crystal	space group	functional	result
Ag₂InGaSSe₃	P1, #1	LDA	conventional cell volume (8 atoms) 194.1 Å³
aluminum vanadate	Cmcm, #63	PET-MAD-S 1.6 (machine-learned potential)	unit cell volume (24 atoms) 259.0 Å³